Crystal & Symmetry & Theory & Density of states at the Fermi level [per eV per atom] \\
\hline
ScMgCoPt & F-43m & DFT (r2SCAN) & 0.35 \\
Bi8Pt5I3 & C2/m & r2SCAN+rVV10 & 0.24 \\
Zn5AuPd6 & Immm & DFT (r2SCAN) & 0.21 \\
Ta3Mo2Fe & P4/mmm & DFT (r2SCAN) & 0.56 \\
Ti3MnIr2 & P4/mmm & DFT (r2SCAN) & 0.75 \\
La10Ge3Bi3 & P-62m & DFT (r2SCAN) & 0.65 \\
Ti5C4O & Immm & DFT (r2SCAN) & 0.26 \\
Bi2RhY & I4/mmm & r2SCAN+rVV10 & 0.53 \\
SnV2Ti & P4_2/mmc & DFT (r2SCAN) & 0.66 \\
Rh2CaSi & P6_3/mmc & DFT (r2SCAN) & 0.48 \\
lautite (CuAsS) & Pnma & DFT (r2SCAN) & 0.016 \\
PaCr3Li2N6 & C2/m & DFT (r2SCAN) & 0.21 \\
FeHfB4 & Cmmm & DFT (r2SCAN) & 0.22 \\
CrFeIr6 & P-6m2 & DFT (r2SCAN) & 0.81 \\
Ru2Mn & C2/m & DFT (r2SCAN) & 0.74 \\
Ta2ZnAl3 & P63/mmc & DFT (r2SCAN) & 0.30 \\
SrPdAuAl2 & P4/nmm & DFT (r2SCAN) & 0.41 \\
Zn5Rh4Mg & C2/m & DFT (r2SCAN) & 0.19 \\
Ga3TiZr4 & Pmm2 & DFT (r2SCAN) & 0.82 \\
Zn4Rh3Mn & P4/mmm & DFT (r2SCAN) & 0.35 \\
TiCu9In2 & R-3m & DFT (r2SCAN) & 0.45 \\
Cu4CaSi2 & I4/mcm & DFT (r2SCAN) & 0.26 \\
Ga2AgTe4 & P-42m & r2SCAN+rVV10 & 0.43 \\
Sn4CuRh2 & R-3m & DFT (r2SCAN) & 0.38 \\